Calculated properties

When Li4Hg4In3 (P2/m) is calculated with r²SCAN, the imaginary part of the interband dielectric function at 0.5 eV is 144, the imaginary part of the interband dielectric function at 0.75 eV is 82, the imaginary part of the interband dielectric function at 1 eV is 49, the imaginary part of the interband dielectric function at 1.25 eV is 35, the imaginary part of the interband dielectric function at 1.5 eV is 23 and the imaginary part of the interband dielectric function at 2 eV is 15.
We ran r²SCAN on Pt3Si (No. 140) and found that its imaginary part of the interband dielectric function at 3 eV is 16 and its imaginary part of the interband dielectric function at 5 eV is 8.7.
When La8RuAu2 (No. 12) is calculated with r²SCAN, the imaginary part of the interband dielectric function at 3 eV is 9.9 and the imaginary part of the interband dielectric function at 5 eV is 6.5.
When RuRh2Al3 (No. 123) is calculated with r²SCAN, the imaginary part of the interband dielectric function at 0.5 eV is 50, the imaginary part of the interband dielectric function at 0.75 eV is 22, the imaginary part of the interband dielectric function at 1 eV is 20, the imaginary part of the interband dielectric function at 1.25 eV is 20, the imaginary part of the interband dielectric function at 1.5 eV is 16 and the imaginary part of the interband dielectric function at 2 eV is 13.
We ran r²SCAN on TaNiRh2 (No. 123) and found that its imaginary part of the interband dielectric function at 3 eV is 31 and its imaginary part of the interband dielectric function at 5 eV is 9.7.
We ran r²SCAN on Hf2TiNiIr2Al3 (No. 38) and found that its imaginary part of the interband dielectric function at 3 eV is 17 and its imaginary part of the interband dielectric function at 5 eV is 10.
We ran r²SCAN on YAu4Sn2 (No. 166) and found that its imaginary part of the interband dielectric function at 0.5 eV is 116, its imaginary part of the interband dielectric function at 0.75 eV is 81, its imaginary part of the interband dielectric function at 1 eV is 43, its imaginary part of the interband dielectric function at 1.25 eV is 29, its imaginary part of the interband dielectric function at 1.5 eV is 20 and its imaginary part of the interband dielectric function at 2 eV is 10.
We ran r²SCAN+rVV10 on Rb3Y2ThS6 (No. 12) and found that its imaginary part of the interband dielectric function at 0.5 eV is 0.33, its imaginary part of the interband dielectric function at 0.75 eV is 0.04, its imaginary part of the interband dielectric function at 1 eV is 0.40, its imaginary part of the interband dielectric function at 1.25 eV is 1.5, its imaginary part of the interband dielectric function at 1.5 eV is 1.5 and its imaginary part of the interband dielectric function at 2 eV is 0.08.
When MoNiP8 (P-31c) is calculated with r²SCAN, the imaginary part of the interband dielectric function at 0.5 eV is 23, the imaginary part of the interband dielectric function at 0.75 eV is 25, the imaginary part of the interband dielectric function at 1 eV is 34, the imaginary part of the interband dielectric function at 1.25 eV is 27, the imaginary part of the interband dielectric function at 1.5 eV is 28 and the imaginary part of the interband dielectric function at 2 eV is 22.
When La2Rh4Ge3P (No. 115) is calculated with r²SCAN, the imaginary part of the interband dielectric function at 3 eV is 10 and the imaginary part of the interband dielectric function at 5 eV is 8.6.
We ran r²SCAN on Ti3BiN (No. 63) and found that its imaginary part of the interband dielectric function at 0.5 eV is 54, its imaginary part of the interband dielectric function at 0.75 eV is 58, its imaginary part of the interband dielectric function at 1 eV is 40, its imaginary part of the interband dielectric function at 1.25 eV is 28, its imaginary part of the interband dielectric function at 1.5 eV is 24 and its imaginary part of the interband dielectric function at 2 eV is 16.
We ran r²SCAN on Fe6Co2N (No. 139) and found that its imaginary part of the interband dielectric function at 3 eV is 16 and its imaginary part of the interband dielectric function at 5 eV is 5.9.